PBEsol predicts that SnZn3O4 in Cm has a unit cell volume of 208.8 Å³ and a number of formula units Z of 2.
PET-OMat-S+D3(BJ) (machine-learned potential) predicts that Y2ScAlN4 in C2/m has a volume of the conventional unit cell of 193.6 Å³, a number of formula units Z of 2 and a volume per atom of 12.10 Å³.
rev-vdW-DF2 predicts that NiPt3Te8 in R-3m has a unit cell volume (hexagonal axes, Z = 3) of 937.8 Å³.
PET-OMat-S (machine-learned potential) predicts that In2AlSe4 in I-4 has a volume of the unit cell of 427.2 Å³ and a number of atoms in the cell of 14.
r2SCAN gives AlZn7Ba2 in P-4m2 a cell volume (10 atoms) of 221.0 Å³ and a volume per atom of 22.10 Å³.
PBEsol gives PdNi11Ta2Ca2 in I4/mmm a unit cell volume of 414.2 Å³, a number of formula units Z of 2 and a volume per atom of 12.94 Å³.
r2SCAN+D4 predicts that Zn(NO3)2·2H2O in P21/c has a cell volume V of 281.7 Å³ and a number of formula units Z of 2.
vdW-DF-cx gives alpha-Sn a unit-cell volume (8 atoms) of 281.1 Å³ and a volume per atom of 35.14 Å³.
MACE-MPA-0 (machine-learned potential) gives ZnBaF4 in Cmc21 a conventional cell volume (24 atoms) of 383.3 Å³.
r2SCAN predicts that NbLa3O7 in Cmcm has a volume of the conventional unit cell of 657.1 Å³ and a number of formula units Z of 4.
PET-OMATPES (a learned potential that was trained on r2SCAN), at its own relaxed structure and not DFT's gives alpha-ZrSi in Pnma a unit cell volume (Z = 4) of 141.3 Å³.
r2SCAN+rVV10 predicts that PdLa2S5 in Pbam has a volume of the conventional unit cell of 341.9 Å³, a number of formula units Z of 2 and a volume per atom of 21.37 Å³.
r2SCAN predicts that Al2Mg2O5 in P-3m1 has a cell volume V of 91.26 Å³ and a number of atoms in the cell of 9.
PBEsol predicts that Sc4In3N7 in R3m has a volume of the unit cell (hexagonal axes) of 493.2 Å³ and a number of formula units Z of 3.
r2SCAN gives Cu2NbHf in P4mm a cell volume (80 atoms) of 1254 Å³.
LDA predicts that LiPtSc2 in Fm-3m has a unit cell volume (16 atoms) of 269.7 Å³ and a volume per atom of 16.86 Å³.